Calculated properties

Sr8RhPt2 in C2/m | r2SCAN | average Bader volume of Sr: 31.5 Å3 | average Bader volume of Rh: 64.0 Å3 | average Bader volume of Pt: 56.6 Å3
In4Se3S in P6_3mc | r2SCAN+rVV10 | average Bader volume of In: 24.1 Å3 | average Bader volume of Se: 33.9 Å3 | average Bader volume of S: 31.4 Å3
Cs2Ca2Si3O9 in Pc | r2SCAN | average Bader volume of Cs: 34.5 Å3 | average Bader volume of Ca: 12.8 Å3 | average Bader volume of Si: 2.9 Å3 | average Bader volume of O: 17.9 Å3
Cr2Ti3Sn(PO4)6 in P1 | r2SCAN+U | average Bader volume of Cr: 12.2 Å3 | average Bader volume of Ti: 7.6 Å3 | average Bader volume of Sn: 9.7 Å3 | average Bader volume of P: 2.8 Å3 | average Bader volume of O: 15.6 Å3
SrLa2GeN4 in Cmcm | r2SCAN | average Bader volume of Sr: 19.2 Å3 | average Bader volume of La: 19.1 Å3 | average Bader volume of Ge: 10.7 Å3 | average Bader volume of N: 17.4 Å3
Ac5Np2O12 in P1 | r2SCAN+U | average Bader volume of Ac: 23.1 Å3 | average Bader volume of Np: 15.7 Å3 | average Bader volume of O: 16.9 Å3
Sc4NiGa in P2_1/m | r2SCAN | average Bader volume of Sc: 13.4 Å3 | average Bader volume of Ni: 30.1 Å3 | average Bader volume of Ga: 34.0 Å3
Y2RuGa in P4/mmm | r2SCAN | average Bader volume of Y: 15.6 Å3 | average Bader volume of Ru: 27.1 Å3 | average Bader volume of Ga: 26.9 Å3
Ra2MgRuO6 in Fm-3m | r2SCAN | average Bader volume of Ra: 23.2 Å3 | average Bader volume of Mg: 4.9 Å3 | average Bader volume of Ru: 9.3 Å3 | average Bader volume of O: 12.7 Å3
Ba2Rh3Sn5 in Ibam | r2SCAN | average Bader volume of Ba: 25.5 Å3 | average Bader volume of Rh: 23.6 Å3 | average Bader volume of Sn: 24.5 Å3
KLi4AlO4 in P21/c | r2SCAN | average Bader volume of K: 19.3 Å3 | average Bader volume of Li: 3.0 Å3 | average Bader volume of Al: 3.5 Å3 | average Bader volume of O: 18.6 Å3
K5V2S6 in C2/c | r2SCAN+rVV10 | average Bader volume of K: 22.5 Å3 | average Bader volume of V: 10.8 Å3 | average Bader volume of S: 38.5 Å3